Y3ScGe2C in Immm; r²SCAN; average Bader volume of Y 16.6 Å^3; average Bader volume of Sc 11.3 Å^3; average Bader volume of Ge 38.9 Å^3; average Bader volume of C 17.0 Å^3
AgF2 (silver difluoride) in Pbcn; r2SCAN+rVV10; average Bader volume of Ag 14.4 Å^3; average Bader volume of F 12.2 Å^3
ScZr2 in C2/c; r²SCAN; average Bader volume of Sc 14.3 Å^3; average Bader volume of Zr 28.4 Å^3
Hf2Co3Ni in R-3m; r²SCAN; average Bader volume of Hf 13.7 Å^3; average Bader volume of Co 13.5 Å^3; average Bader volume of Ni 14.0 Å^3
Li2RaSe2 in I4/mmm; r²SCAN; average Bader volume of Li 3.7 Å^3; average Bader volume of Ra 31.5 Å^3; average Bader volume of Se 41.0 Å^3
La5AuSn3 in P6_3/mcm; r²SCAN; average Bader volume of La 25.9 Å^3; average Bader volume of Au 30.0 Å^3; average Bader volume of Sn 42.6 Å^3
Ba5CaZn4 in P4/mmm; r²SCAN; average Bader volume of Ba 33.7 Å^3; average Bader volume of Ca 58.1 Å^3; average Bader volume of Zn 37.7 Å^3
YPdAl in Pnma; r²SCAN; average Bader volume of Y 15.8 Å^3; average Bader volume of Pd 30.5 Å^3; average Bader volume of Al 13.1 Å^3